Formula; Space group; System; Method; Result
NiAs-type nickel(II) sulfide; -; -; r²SCAN; "rigidity modulus μ of the isotropic aggregate 50.9 GPa; C11 192 GPa; C12 79.4 GPa; C13 72.2 GPa; C33 181 GPa; C66 56.3 GPa"
IrInMg2O6; R3; -; r2SCAN and HSE06; "max. thickness-shear k² 2.2 %; largest thin-film piezoelectric coefficient e_31,f 0.64 C/m²; energy harvesting figure of merit in the optimum orientation 3.3 GPa"
Np3GaNa3S8; R-3m; -; r²SCAN; "avg. Bader charge (Na) 0.87 e; avg. Bader charge (Ga) 1.35 e; avg. Bader charge (Np) 1.94 e; avg. Bader charge (S) -1.22 e"
InAlPAs; Pmm2; -; AFQMC; E_coh 3.647 eV per atom
SnCd2S3; P-3m1; -; r²SCAN; V/N 21.8 Å³ per atom
Zn3Ag2Ca2; C2/m; -; r²SCAN; "Drude plasma energy ħΩ_p 5.20 eV; square root of the mean-square Fermi velocity 6.80 ×10⁵ m/s; ρλ 13.4 ×10⁻¹⁶ Ω m²; lowest plasma frequency ω_p 4.15 eV; maximum Drude plasma frequency 6.01 eV; product of bulk resistivity and mean free path (ρ_0λ) along the optimal axis 10.6 ×10⁻¹⁶ Ω m²"
PdYBC; P4/nmm; -; r²SCAN; "electric field gradient V_zz at B -2.09 ×10²¹ V/m²; electric field gradient asymmetry η at the boron nucleus 0.00; abs(C_Q) for B 2.05 MHz; B NQR frequency ν_NQR (highest line) 1.03 MHz; electric field gradient V_zz at C -2.55 ×10²¹ V/m²; electric field gradient asymmetry η at the carbon nucleus 0.00"
Zr2Mn3Ru; P63/mmc; 99Ru Mössbauer spectrum; r²SCAN; "Ru IS vs. Ru metal 0.12 mm/s; ruthenium nuclear quadrupole coupling e²Qq -0.13 mm/s; electric field gradient V_zz at Ru -1.62 ×10²¹ V/m²; electric field gradient asymmetry η at the ruthenium nucleus 0.09"
AuO; I4_1/a; -; r²SCAN; "lowest zone-center optical phonon frequency (negative if imaginary) 48.71 1/cm; lattice thermal conductivity (κ_xx + κ_yy + κ_zz)/3 at 300 K 10.70 W/m-K; phonon thermal conductivity κ_ph in the plane normal to c at 300 K 10.25 W/m-K; c-axis component of the lattice thermal conductivity tensor at 300 K 11.60 W/m-K; isotopically pure lattice thermal conductivity κ_pure at 300 K, averaged over x, y and z 10.71 W/m-K"
Al6WO12; R-3; (0001) surface; r²SCAN; E_vac − E_VBM 9.39 eV
Ba2CaB2Se5S; P1; -; PET-OMAD-S (machine-learned potential); bulk modulus K 36 GPa
Ti2ScO5; Cmcm; -; r²SCAN; bulk modulus K 179 GPa